{"compound": "RbMgZnF6", "space_group": "Imma", "method": "r²SCAN", "Vzz(Rb) [×10²¹ V/m²]": -0.68, "Rb-site field-gradient asymmetry parameter": 0.16, "Rb quadrupolar coupling magnitude [MHz]": 2.19, "max. NQR freq. (Rb) [MHz]": 1.10, "Vzz(Mg) [×10²¹ V/m²]": -1.32, "Mg-site field-gradient asymmetry parameter": 0.66}